Computed values

| compound | space group | case | functional | remark | electron effective mass [m_e] |
|---|---|---|---|---|---|
| tetragonal CaB2Se4 | #87 | in the CaB2S4 lattice | GGA-PBEsol | - | 0.70 |
| monoclinic C6H14O5 | #5 | at p = 6 GPa | LDA | doubtful | 2.78 |
| Cs3NaNp3S8 | R-3m | - | r²SCAN+rVV10 | - | 8.20 |
| CH7N7O4 | Pc | -3% biaxial strain in the (001) plane, other dimensions held | HSE06+D3(BJ) | doubtful: the cell isn't fully relaxed | 5.46 |
| orthorhombic BaAuScSe2S | #63 | - | r²SCAN | - | 1.00 |
| rhombohedral Ho2GeI2 | #166 | - | r²SCAN+rVV10 | - | 0.35 |
| orthorhombic Al5As3Se3 | #25 | - | HLE16 | - | 0.22 |
| α-Hf(HPO4)2·H2O | - | - | r²SCAN+rVV10 | - | 8.90 |